Calculated properties

Formula, Symmetry, Theory, Unit cell volume [Å³], Number of formula units Z
Nb3Au2, No. 139, SOGGA, 170.4, 2